First-principles data

[DFT (PBEsol)] Ge2BiSbSe5 (#8): unit-cell volume (Z = 2) = 465.4 Å³
[DFT (r2SCAN)] Zr2Pt (#140): unit cell volume = 243.6 Å³, number of atoms in the cell = 12
[r2SCAN+rVV10] C10H10Cl4OTi2 (P21/c): volume of the unit cell = 706.3 Å³, number of atoms in the cell = 54
[DFT (PBEsol)] YCo2BSi (#107): volume of the unit cell = 125.5 Å³, number of atoms in the cell = 10
[TM] L12 MnNi3 (Pm-3m): conventional cell volume (Z = 1) = 43.82 Å³
[r2SCAN+D3(BJ)] C12H14Cl2N2O8 (P-1): unit cell volume (38 atoms) = 375.2 Å³
[DFT-LDA] HgBiOSe (#5): volume of the conventional unit cell (16 atoms) = 334.7 Å³
[SevenNet-l3i5 (machine-learned potential)] ZrP2 (#62): unit cell volume = 202.8 Å³, number of atoms in the cell = 12
[EAM (force field)] Mg2NiCu (Fm-3m): unit cell volume = 271.0 Å³, number of formula units Z = 4, volume per atom = 16.94 Å³
[r2SCANh] zinc blende GeSi: unit cell volume = 169.5 Å³, number of atoms in the cell = 8
[DFT (PBEsol)] MgY3Al2 (#123): conventional cell volume (6 atoms) = 143.2 Å³
[DFT (r2SCAN)] MgHfZn2 (#123): unit cell volume (4 atoms) = 69.44 Å³
[DFT (r2SCAN)] Ba2Au3 (#166): unit cell volume (hexagonal axes) = 481.1 Å³, number of atoms in the cell = 15, volume per atom = 32.07 Å³
[DFT (PBEsol)] GeSi2O6 (#21): unit cell volume = 267.6 Å³, number of atoms in the cell = 18
[DFT (r2SCAN)] In4As2PSb (#82): volume of the unit cell = 469.3 Å³, number of atoms in the cell = 16
[SCAN+rVV10] ZnIn3AsSe4 (#1): cell volume V = 245.1 Å³, number of formula units Z = 1, volume per atom = 27.23 Å³